Simulation summary

- Ag4Co3IrTe8 (R-3m), -1% biaxial strain in the (0001) plane: PBEsol+DMFT electronic heat capacity coefficient 17.95 mJ/(mol K²)
- Ni9CuAg2 (C2/m, no. 12): PBEsol+DMFT electronic heat capacity coefficient 276.7 mJ/(mol K²)
- VSeS (R-3m), on the lattice of TaSeS: PBEsol+DMFT electronic heat capacity coefficient 16.938 mJ/(mol K²)
- TiFe4Zn (F-43m, no. 216): PBEsol+DMFT electronic heat capacity coefficient 70.62 mJ/(mol K²)
- Ta2CoAl3 (R-3m, no. 166): PBEsol+DMFT electronic heat capacity coefficient 13.338 mJ/(mol K²)
- Fe4IrGa5 (P4/mmm): PBEsol+DMFT electronic heat capacity coefficient 51.88 mJ/(mol K²)
- TaCo2Al5 (100) surface (I4/mmm, no. 139), slab thickness = 3.9 Å: PBEsol+DMFT electronic heat capacity coefficient 22.888 mJ/(mol K²)
- Ir4Pt4Cu3Ni3 (P1, no. 1): PBEsol+DMFT electronic heat capacity coefficient 52.93 mJ/(mol K²)
- cubic Laves phase ZrFe2: PBEsol+DMFT electronic heat capacity coefficient 34.44 mJ/(mol K²)
- IrPtPd4Au2 (I4/mmm, no. 139): PBEsol+DMFT electronic heat capacity coefficient 15.960 mJ/(mol K²)
- ordered NiTe0.25S0.25Se1.5 (Cm, no. 8): PBEsol+DMFT electronic heat capacity coefficient 3.741 mJ/(mol K²)
- ZrV2S (Cmcm, no. 63): PBEsol+DMFT electronic heat capacity coefficient 5.932 mJ/(mol K²)
- Ni2Cu3 (Immm): PBEsol+DMFT electronic heat capacity coefficient 14.555 mJ/(mol K²)
- Ni4GaGe3 (Im-3m, no. 229): PBEsol+DMFT electronic heat capacity coefficient 8.592 mJ/(mol K²)
- TaNi3 (0001) surface (P6_3/mmc, no. 194), slab thickness = 8.5 Å: PBEsol+DMFT electronic heat capacity coefficient 6.756 mJ/(mol K²)
- Ge5MoRh4 (P4/mmm, no. 123): PBEsol+DMFT electronic heat capacity coefficient 14.85 mJ/(mol K²)
- RuCo2Cu (100) surface (I-4m2, no. 119), slab thickness = 3.5 Å: PBEsol+DMFT electronic heat capacity coefficient 84.96 mJ/(mol K²)
- V3Co6Zn2Ga (Immm, no. 71): PBEsol+DMFT electronic heat capacity coefficient 68.02 mJ/(mol K²)
- Hf5Rh4Zn (P4/mmm, no. 123): PBEsol+DMFT electronic heat capacity coefficient 17.49 mJ/(mol K²)
- Pd4Ag5 (I4/mmm): PBEsol+DMFT electronic heat capacity coefficient 4.941 mJ/(mol K²)
- BaPb3Ti2Nb2O12 (I4mm, no. 107): PBEsol+DMFT electronic heat capacity coefficient 17.66 mJ/(mol K²)
- Hf3V2S10 (C2/m), sheet, 2 layers: PBEsol+DMFT electronic heat capacity coefficient 57.05 mJ/(mol K²)
- TiFe3In2 (P4/mmm, no. 123): PBEsol+DMFT electronic heat capacity coefficient 71.22 mJ/(mol K²)
- B20 MnSi, +1.5% [001] uniaxial strain, lateral dimensions fixed: PBEsol+DMFT electronic heat capacity coefficient 11.502 mJ/(mol K²); vs experiment: unstrained MnSi (P213): Sommerfeld coefficient 36 mJ/(mol K²)